DFT results

According to r2SCAN+rVV10, Bi3GeS6 (space group R-3) has a unit cell volume (hexagonal axes, 60 atoms) of 1534 Å³.

At the r2SCAN+rVV10 level, orthorhombic AlZnPS (space group Pmm2, no. 25) shows a conventional cell volume of 79.36 Å³ and a number of atoms in the cell of 4.

At the r2SCAN+rVV10 level, NbSCl (space group R3m) shows a unit-cell volume (hexagonal axes, 9 atoms) of 174.8 Å³ and a volume per atom of 19.42 Å³.

According to GGA-PBEsol, trigonal PbRaSeO6 (space group P312, no. 149) has a unit-cell volume (Z = 1) of 144.8 Å³ and a volume per atom of 16.09 Å³.

According to GGA-PBEsol, monoclinic Mn2CuSbSe4 (space group Cm, no. 8) has a cell volume V of 372.0 Å³, a number of formula units Z of 2 and a volume per atom of 23.25 Å³.

According to GGA-PBE, wurtzite gallium(III) antimonide has a unit cell volume of 120.1 Å³, a number of formula units Z of 2 and a volume per atom of 30.03 Å³.

At the PET-OMat-S (machine-learned potential) level, orthorhombic ordered Ge0.5Si0.5O2 (space group C222_1, no. 20) shows a unit cell volume of 368.1 Å³ and a number of atoms in the cell of 24.

According to r2SCAN+rVV10, cubic PtCa2 (space group Fm-3m, no. 225) has a cell volume V of 329.0 Å³ and a number of formula units Z of 4.